Simulation summary

According to r2SCAN meta-GGA, a (100) slab of ScMg<sub>2</sub>Ag (F-43m) (a half layer of MgAg termination above ScMg) has an E<sub>vac</sub> − E<sub>F</sub> of 3.63 eV.
At the r2SCAN meta-GGA level, ScRu<sub>2</sub>Ga (P4/mmm) shows a σ<sub>abs</sub>/V for a small spherical nanoparticle in water at λ = 400–700 nm of 15 μm²/μm³ and a σ<sub>abs</sub>/V for a small spherical nanoparticle in water at λ = 700–1350 nm of 7.4 μm²/μm³.
At the HSE06 hybrid DFT level, a gadolinium atom occupying a titanium lattice site in Ti<sub>3</sub>O<sub>3</sub>N<sub>2</sub> (Cm) (site 2a at 0.07 0 0.7) (remark: 4f levels left out) shows a (3+/1-) CTL above the VBM of 1.44 eV and a (3+/1-) CTL below the CBM of 1.53 eV.
At the r²SCAN+U level, NaSrCeBr<sub>6</sub> (P-31c) shows an unsigned quadrupole coupling constant (QCC) of Sr of 3.27 MHz, a maximum strontium nuclear quadrupole resonance (NQR) frequency of 0.544 MHz, a principal EFG component V<sub>zz</sub> at the Br site of 8.89 ×10²¹ V/m², an EFG asymmetry (Br) of 0.92, an unsigned quadrupole coupling constant (QCC) of Br of 66.4 MHz and a maximum bromine nuclear quadrupole resonance (NQR) frequency of 37.5 MHz.
At the r²SCAN+rVV10 level, BiNi2Te3 (P-3m1) shows a N(E<sub>F</sub>) including spin-orbit coupling of 0.52 per eV per atom.
At the r²SCAN with spin–orbit coupling level, mobile electrons in antimony(III) sulfide (P2<sub>1</sub>/c) shows a max. power factor/τ (T = 300 K) of 5.2 ×10¹⁰ W/(m K² s), a max. power factor/τ (T = 600 K) of 16 ×10¹⁰ W/(m K² s) and a max. power factor/τ (T = 900 K) of 27 ×10¹⁰ W/(m K² s).
At the r2SCAN meta-GGA level, LaYCu<sub>4</sub>Sn<sub>4</sub> (P4mm) shows an ε″ (interband, 3 eV) of 14 and an ε″ (interband, 5 eV) of 7.8.
At the GGA-PBEsol level, tetragonal potassium azide shows an E<sub>f</sub> of -0.21 eV/atom. As measured, it has a formation enthalpy of -0.33 kcal/mol.
At the r²SCAN+rVV10 level, Ba2CeZrS6 (P21/c) shows a shortest Zr–S distance of 2.54 Å, a shortest Ce–S distance of 2.68 Å and a shortest Ba–S distance of 3.16 Å.
According to r2SCAN meta-GGA, VNi12Cu3 (P4/mmm) has a net magnetization of 0.34 T and a DOS spin polarization at E<sub>F</sub> of -41 %.
According to HSE06 hybrid DFT, Rb<sub>7</sub>O<sub>3</sub>F (Cmcm) has a calculated smallest direct gap of 2.34 eV.
At the r²SCAN+rVV10 level, CrSnSe3 (P21/m) shows a vibrational free energy at 50 K of 27 meV/atom, a vibrational free energy at 100 K of 22 meV/atom, a vibrational free energy at 200 K of 1 meV/atom, a vibrational free energy at 298 K of -32 meV/atom, a vibrational free energy at 600 K of -176 meV/atom and a vibrational free energy at 1000 K of -427 meV/atom.